According to r²SCAN+rVV10, matlockite-type BaHCl has a volume of the unit cell (Z = 2) of 137.1 Å³ and a volume per atom of 22.85 Å³.
According to DFT-r2SCAN, CsAlF3 (space group Fm-3m) has a unit cell volume (Z = 8) of 703.6 Å³.
According to r²SCAN+U, CrWO₄ (space group P4̄2₁m) has a unit-cell volume (12 atoms) of 128.5 Å³.
At the DFT (LDA) level, NaBiCl₄ (space group C2/m) shows a unit cell volume of 308.4 Å³, a number of formula units Z of 2 and a volume per atom of 25.70 Å³.